Calculated properties

CoGe13Si17P (#1) / DFT-r2SCAN / number of 3d electrons per cobalt atom in filled states: 7.8 / mean energy of the filled cobalt 3d states measured from the valence band edge: -2.18 eV / number of 4s electrons per germanium atom in filled states: 1.3 / mean energy of the filled germanium 4s states measured from the valence band edge: -9.28 eV / number of 4p electrons per germanium atom in filled states: 2.7 / mean energy of the filled germanium 4p states measured from the valence band edge: -3.70 eV
intermetallic Mg3Pt2Zn (#62) / DFT-r2SCAN / number of 5d electrons per platinum atom in filled states: 9.5 / occupied Pt 5d band centre relative to EF: -3.34 eV / number of 3d electrons per zinc atom in filled states: 10 / occupied Zn 3d band centre relative to EF: -7.45 eV